Simulation summary

Crystal  Space group  Case  Theory  Result
ZnAlAsS  R3m  -  a thermal average over PBEsol's bands (fitted to HSE06's)  electron conductivity effective mass (HSE06) 0.211 mₑ
ZnGa2O4(100)/InGaO3(11-20) interface, coincidence cell 2  -  -  r²SCAN+rVV10  shortest nearest-neighbour distance across the interface 1.83 Å; interfacial dipole 1.40 eV
Sc5MgZn4  P4/mmm  -  r2SCAN  width of the hyperbolic region 0.00 eV; average interband contribution to Im(ε) in the 800–2500 nm range 22
Ti4Mn4N  P4/mmm  -  r2SCAN  calculated density 5.71 g/cm3; cohesion energy 4.54 eV per atom; density of states at the Fermi level 0.79 per eV per atom
Ga8As5Sb3  R3m  -  r2SCAN  lowest zone-centre optic mode frequency (negative when imaginary) 28.46 cm⁻¹; mean κ_lat (T = 300 K) 19.33 W/(m·K); lattice thermal conductivity perpendicular to the c axis at room temperature 22.07 W/(m·K); lattice thermal conductivity parallel to c (300 K) 13.85 W/(m·K); orientation-averaged phonon thermal conductivity at room temperature for isotopically pure material 19.73 W/(m·K)
LaGaV2O8  P-3m1  -  r2SCAN  La 5d orbital occupancy per atom 1.0; occupied La 5d band center relative to the valence band maximum -2.62 eV; La 4f orbital occupancy per atom 0.2; occupied La 4f band center relative to the valence band maximum -1.55 eV; Ga 4s orbital occupancy per atom 0.4; occupied Ga 4s band center relative to the valence band maximum -6.28 eV
Pt5ZnAs  P4/mmm  -  r2SCAN  electron-phonon resistivity at 300 K 25.0 uOhm cm
claudetite II (As2O3)  P21/c  -  r²SCAN+rVV10  constant-volume specific heat (Cv, 298 K) 0.477 kJ/(kg K)
BaGe2  Pnma  temperature: 600, bands: hse06, carriers: holes, doping: 19  strained cells' levels (r²SCAN, without spin-orbit coupling)  deformation potential E_def of the valence band 1.1 eV
ZrIrPdZn  I-4m2  -  r2SCAN  shear modulus 67.2 GPa; Young's modulus 180 GPa; lateral contraction ratio ν 0.34; calculated density 11.9 g/cm3; inverse volume compressibility 188 GPa; elastic anisotropy index Aᵁ 0.98
La5YAu6  Immm  -  r2SCAN  DOS(EF) 0.72 per eV per atom
Mg2HfTiO6  R3  -  G0W0+BSE  binding energy Eb of the lowest-energy direct exciton 1.180 eV; E_opt (first bright exciton) 5.041 eV; refractive index at 589 nm including excitonic effects 2.117